Crystal & Symmetry & Method & Computed band gap [eV] \\
\hline
BaCF & C2/m & HSE06 & 4.6 \\
Ti2WAl3 & R-3m & PBEsol & 0.0 \\
ScCoAl5 & P4/mmm, no. 123 & AM05 & 0.0 \\
NaPbB5O9 & P21/c, no. 14 & HSE06 & 6.0 \\